Computed values

With DFT-HSE06, we obtain for Cd1 Cl3 F1 K1 Rb1 (space group Imm2) a volume of the conventional unit cell (Z = 2) of 382.8 Å³.
With HSE06+D3, we obtain for Ga6 Se1 Te5 (space group Cm) a volume of the conventional unit cell (Z = 2) of 715.1 Å³.
Calculations on the titanium tungsten carbide Ti<sub>2</sub>W<sub>2</sub>C<sub>3</sub> (space group R-3m) with DFT-r2SCAN yield a volume of the conventional unit cell (hexagonal axes, Z = 3) of 232.3 Å³.
With DFT-r2SCAN, we obtain for Pb4 Se4 Sn3 Te4 Zn1 (space group C2/m) a volume of the conventional unit cell of 967.8 Å³, a number of formula units Z of 2 and a volume per atom of 30.24 Å³.
With PET-OMAD-S+D3(BJ) (machine-learned potential), we obtain for Ge1 Hg1 Se4 Sr1 (space group Ama2) a volume of the conventional unit cell (28 atoms) of 721.2 Å³ and a volume per atom of 25.76 Å³.
Calculations on Ba4 S1 Te3 (space group Pm-3m) with PET-OMat-S (machine-learned potential) yield a volume of the conventional unit cell of 336.9 Å³ and a number of formula units Z of 1.
Calculations on sulvanite-type Cu<sub>3</sub>TaS<sub>4</sub> with DFT-r2SCAN yield a volume of the conventional unit cell (8 atoms) of 165.8 Å³.
With r2SCAN+rVV10, we obtain for InAsSe3 (space group Cmc21) a volume of the conventional unit cell (Z = 4) of 493.8 Å³.
With DFT-r2SCAN, we obtain for B1 F4 Sn1 (space group P2<sub>1</sub>/c) a volume of the conventional unit cell (24 atoms) of 319.0 Å³.
With r2SCAN+D3(BJ), we obtain for AlAu<sub>3</sub> intermetallic (space group Pm-3m) a volume of the conventional unit cell (4 atoms) of 66.08 Å³ and a volume per atom of 16.52 Å³.
Calculations on the strontium gallium tantalum oxide Sr<sub>2</sub>GaTaO<sub>6</sub> (space group Fm-3m) with DFT-r2SCAN yield a volume of the conventional unit cell of 491.6 Å³ and a number of atoms in the cell of 40.
Calculations on Ca<sub>8</sub>Zn<sub>6</sub>CdSn intermetallic (space group Cmmm) with PET-OMat-S (machine-learned potential) yield a volume of the conventional unit cell (32 atoms) of 831.0 Å³ and a volume per atom of 25.97 Å³.
With DFT-r2SCAN, we obtain for ZnGa<sub>2</sub>Sn<sub>2</sub> intermetallic (space group P4/mbm) a volume of the conventional unit cell of 225.8 Å³ and a number of atoms in the cell of 10.
Calculations on the lead zirconium tungsten oxide Pb<sub>8</sub>Zr<sub>7</sub>WO<sub>24</sub> (space group Pm-3m) with r2SCANh yield a volume of the conventional unit cell (40 atoms) of 565.6 Å³.
With DFT-PBEsol, we obtain for Ga2AlBi3 (space group I-4m2, #119) a volume of the conventional unit cell of 381.1 Å³, a number of atoms in the cell of 12 and a volume per atom of 31.76 Å³.
Calculations on antifluorite Li<sub>2</sub>Se (space group Fm-3m) with r2SCANh yield a volume of the conventional unit cell (Z = 4) of 214.3 Å³.
With DFT-PBEsol, we obtain for the mercury sulfide HgS (space group P6<sub>3</sub>mc) a volume of the conventional unit cell of 204.3 Å³ and a number of atoms in the cell of 8.
With DFT-r2SCAN, we obtain for PbSO3 (space group Pnma) a volume of the conventional unit cell of 296.8 Å³ and a number of formula units Z of 4.
Calculations on Br3 Cs2 I3 Ni2 (space group P6<sub>3</sub>/mmc) with r2SCAN+rVV10 yield a volume of the conventional unit cell of 659.4 Å³ and a number of formula units Z of 2.
With MACE-MPA-0 (machine-learned potential), we obtain for the tantalum niobium oxide TaNb<sub>3</sub>O<sub>8</sub> (space group Cmmm) a volume of the conventional unit cell of 292.8 Å³, a number of formula units Z of 2 and a volume per atom of 12.20 Å³.
Calculations on NiAgIn<sub>4</sub> intermetallic (space group P4/mmm) with DFT-r2SCAN yield a volume of the conventional unit cell (6 atoms) of 129.5 Å³.
With DFT-r2SCAN, we obtain for omega-Zr (space group P6/mmm) a volume of the conventional unit cell of 69.21 Å³, a number of atoms in the cell of 3 and a volume per atom of 23.07 Å³.
With PBE0, we obtain for the thallium oxide Tl<sub>2</sub>O (space group R-3m) a volume of the conventional unit cell (hexagonal axes) of 432.9 Å³ and a number of formula units Z of 6.
With r2SCAN+rVV10, we obtain for KZnBi intermetallic (space group P6<sub>3</sub>/mmc) a volume of the conventional unit cell of 195.7 Å³, a number of formula units Z of 2 and a volume per atom of 32.61 Å³.
With DFT-HSE06, we obtain for Ir3 P4 Rh1 S4 (space group R3) a volume of the conventional unit cell (hexagonal axes, Z = 3) of 537.0 Å³.
With DFT-r2SCAN, we obtain for Fe1 Ga1 In1 N4 Y1 (space group P2<sub>1</sub>) a volume of the conventional unit cell of 220.6 Å³ and a number of atoms in the cell of 16.
With DFT-r2SCAN, we obtain for the lanthanum indium aluminum germanide La<sub>6</sub>In<sub>2</sub>AlGe (space group F222) a volume of the conventional unit cell (40 atoms) of 1222 Å³ and a volume per atom of 30.55 Å³.
Calculations on HfPtS4 (space group P3m1) with rev-vdW-DF2 yield a volume of the conventional unit cell of 125.1 Å³ and a number of formula units Z of 1.
Calculations on Li<sub>5</sub>AgCu<sub>4</sub> intermetallic (space group Cmmm) with HISS yield a volume of the conventional unit cell of 289.8 Å³ and a number of atoms in the cell of 20.
With PBE+D3(BJ), we obtain for vulcanite (CuTe) a volume of the conventional unit cell of 85.17 Å³ and a number of atoms in the cell of 4.
With DFT-r2SCAN, we obtain for 14H-SiC a volume of the conventional unit cell of 289.2 Å³ and a number of formula units Z of 14.
Calculations on Mg2Nb3W5 (space group P21/m) with DFT-r2SCAN yield a volume of the conventional unit cell (Z = 4) of 692.8 Å³ and a volume per atom of 17.32 Å³.